Computed values

compound	space group	functional	electron DOS effective mass [m_e]	Nc at room temperature [cm^-3]	energy distance from the lowest conduction band to the next [eV]	effective hole mass [m_e]	DOS effective mass m*_DOS (holes) [m_e]	effective density of states for holes at room temperature [cm^-3]
francium sodium neodymium bromide Fr2NaNdBr6	Fm-3m, cubic	r²SCAN+rVV10	4.2	2.1e+20	0.00	1.9	7.6	5.3e+20